DFT results

Sr3In2(PO4)4 (P21/c) was studied in r²SCAN shifted to the HSE06 gap, where its n$_{∞}$ equals 1.66, its electronic contribution to the dielectric constant equals 2.74, its refractive index at 589 nm equals 1.67, its long-wavelength refractive-index anisotropy equals 0.003, its birefringence Δn at 589 nm equals 0.002 and its V-number equals 69.

Within DFT-r2SCAN, divanadium nitride (V$_{2}$N) (P4$_{2}$/mnm) is found to have a unit cell dimension a of 4.713 angstrom, a unit-cell parameter c of 2.864 angstrom, a ρ of 6.049 g/cm^3, an avg. NN distance r$_{NN}$ of 1.951 angstrom and a mean separation ⟨d⟩ between vanadium and its 3 closest neighbors of 1.977 angstrom. When V2N (P-31m) is measured, the density is 5.99 g/cm³.

TaSn$_{3}$S$_{5}$Se$_{3}$ (Pm) was studied in r²SCAN+rVV10, where its unit cell dimension a equals 6.038 angstrom, its lattice parameter b equals 3.647 angstrom, its unit-cell parameter c equals 13.07 angstrom, its ρ equals 5.391 g/cm^3, its avg. NN distance r$_{NN}$ equals 2.549 angstrom and its β angle of the conventional unit cell equals 90.67 °.

Within DFT-PBEsol, Y$_{3}$GaN (Pm$\bar{3}$m) is found to have a volume per atom of 20.7 Å^3/atom.

Within mBJ, a Cl atom occupying a Te lattice site (site 3 of 4) in BeZn$_{3}$Te$_{4}$ (P3m1) (site fraction 1/16) (remark: doubtful: the moment doesn't fit the electron count, so bands are partly filled on this k-mesh) is found to have a cell spin magnetic moment of 0.556 μB and a largest atomic spin magnetic moment of 0.055 μB.

Zn$_{2}$Ga$_{8}$Al (C2/m) was studied in DFT-r2SCAN (remark: elastically unstable), where its elastic constant C$_{44}$ equals -0.4 GPa, its elastic constant C$_{55}$ equals 23.7 GPa, its elastic constant C$_{66}$ equals 11.5 GPa, its elastic constant C$_{15}$ equals -10.6 GPa, its elastic constant C$_{25}$ equals 8.2 GPa and its elastic constant C$_{35}$ equals -2.0 GPa.

Ba$_{2}$RuFeO$_{6}$ (I4/mmm) was studied in DFT-r2SCAN, where its volume per atom equals 13.0 Å^3/atom.

Within DFT-r2SCAN, Mg$_{3}$Co$_{2}$P$_{2}$ (Cmcm) is found to have a Co 3d partial density of states at the Fermi level per eV per Co atom of 0.58 and a P 3p partial density of states at the Fermi level per eV per P atom of 0.19.

La3Rh4Al2 (C2/m) was studied in DFT-r2SCAN, where its density of states at the Fermi energy equals 0.53 per eV per atom.

Cl<sub>6</sub>CoMnRb<sub>2</sub> (R-3m) was studied in r²SCAN+U, where its formation energy per atom equals -1.74 eV per atom.

Within HSE06 + SOC, AgBi2CuO2Se2 (P-4m2) is found to have an a-axis electrical conductivity per relaxation time σ/τ of the undoped material at 600 K of 0.0030 ×10¹⁸ per Ω m s, an a-axis electrical conductivity per relaxation time σ/τ of the undoped material at 900 K of 0.089 ×10¹⁸ per Ω m s, an undoped electrical conductivity over relaxation time along the c axis at 600 K of 0.00099 ×10¹⁸ per Ω m s and an undoped electrical conductivity over relaxation time along the c axis at 900 K of 0.022 ×10¹⁸ per Ω m s.

Within DFT-HSE06, the YVN$_{2}$ (11$\bar{2}$0) surface (P6$_{3}$/mmc) (t$_{film}$ = 7.7 Å) (remark: doubtful) is found to have a work function Φ of 2.84 eV.

Within r²SCAN shifted to the HSE06 gap, PbNbF$_{6}$ (C2/m) is found to have a principal refractive index at 589 nm (20° from a) of 1.57, a n at 589 nm along the indicatrix axis 12° from the crystallographic c axis of 1.60 and a refractive index n along [010] at λ = 589 nm of 1.62.

Within r²SCAN+rVV10, a-HfO$_{2}$ (remark: a learned potential made the glass) is found to have a mass density of 9.55 g/cm^3.

Cu$_{2}$InRuO$_{6}$ (P$\bar{1}$) was studied in DFT-HSE06, where its calculated E$_{g}$^dir equals 2.24 eV.

Within DD-RSH-CAM, a missing Se atom in Cu$_{2}$ZnSiSe$_{2}$S$_{2}$ (C2) is found to have a (0/+2) defect level above the top of the valence band of 0.63 eV, a (0/+2) defect level below the bottom of the conduction band of 1.99 eV, a (-1/0) defect level above the top of the valence band of 1.64 eV, a (-1/0) defect level below the bottom of the conduction band of 0.98 eV, a (-2/-1) defect level above the top of the valence band of 2.24 eV and a (-2/-1) defect level below the bottom of the conduction band of 0.38 eV.